Calculated properties

[r2SCAN meta-GGA] Ag2O3 (space group Fdd2): maximum polar-mode LO frequency ωLO = 615 cm⁻¹
[r2SCAN meta-GGA] MgCdS2 (space group P3m1): maximum polar-mode LO frequency ωLO = 389 cm⁻¹
[r2SCAN meta-GGA] perovskite PrScO₃: maximum polar-mode LO frequency ωLO = 657 cm⁻¹
[r2SCAN meta-GGA] double perovskite Sr₂DyNbO₆: maximum polar-mode LO frequency ωLO = 703 cm⁻¹
[r2SCAN meta-GGA] CuAl5S8 (space group F-43m): maximum polar-mode LO frequency ωLO = 486 cm⁻¹
[r²SCAN and HSE06] LiCu2O2 (space group Pnma): maximum polar-mode LO frequency ωLO = 654 cm⁻¹
[r²SCAN+U and HSE06] NiP₄O₁₁ (space group P1̄, no. 2): maximum polar-mode LO frequency ωLO = 1382 cm⁻¹
[r²SCAN and r²SCAN+rVV10] Ca₂TeSe (space group R3̄m, no. 166): maximum polar-mode LO frequency ωLO = 246 cm⁻¹
[r²SCAN and r²SCAN+rVV10] HgZnTe₂ (space group Cm, no. 8): maximum polar-mode LO frequency ωLO = 193 cm⁻¹
[r²SCAN and r²SCAN+rVV10] YInSe2 (space group R3m): maximum polar-mode LO frequency ωLO = 232 cm⁻¹
[r2SCAN meta-GGA] β-AgAlO₂: maximum polar-mode LO frequency ωLO = 911 cm⁻¹
[r²SCAN and r²SCAN+rVV10] ReO₃F (space group P2/c, no. 13): maximum polar-mode LO frequency ωLO = 1065 cm⁻¹
[r2SCAN meta-GGA] Ce₂N₂Se (space group P3̄m1, no. 164): maximum polar-mode LO frequency ωLO = 566 cm⁻¹
[r2SCAN meta-GGA] Zn₃(BO₃)₂ (space group P1̄, no. 2): maximum polar-mode LO frequency ωLO = 1397 cm⁻¹
[r2SCAN meta-GGA] DyVO4 (space group I41/amd): maximum polar-mode LO frequency ωLO = 970 cm⁻¹
[r2SCAN meta-GGA] Sr₃(BO₃)P (space group P6₃/mmc, no. 194): maximum polar-mode LO frequency ωLO = 1300 cm⁻¹
[r²SCAN and HSE06] Cu₅O₂(AsO₄)₂ (space group P1̄, no. 2): maximum polar-mode LO frequency ωLO = 893 cm⁻¹
[PBEsol+U] T′-La2CuO4 (space group I4/mmm): maximum polar-mode LO frequency ωLO = 538 cm⁻¹
[r²SCAN+U and HSE06] NiCoFeO₄ (space group Imma, no. 74): maximum polar-mode LO frequency ωLO = 742 cm⁻¹
[r2SCAN meta-GGA] Sr₁₀(PO₄)₆S (space group P3̄, no. 147): maximum polar-mode LO frequency ωLO = 1112 cm⁻¹
[r²SCAN+U and HSE06] SrNi₂Sn₂O₇ (space group I4/mmm, no. 139): maximum polar-mode LO frequency ωLO = 854 cm⁻¹
[r2SCAN meta-GGA] Na3BN2 (space group P21/c): maximum polar-mode LO frequency ωLO = 1730 cm⁻¹
[r²SCAN+U and HSE06] RbVBP₂O₈(OH) (space group P2₁/c, no. 14): maximum polar-mode LO frequency ωLO = 3773 cm⁻¹
[r²SCAN+rVV10 and HSE06] CuSb₂F₁₂ (space group P1̄, no. 2): maximum polar-mode LO frequency ωLO = 725 cm⁻¹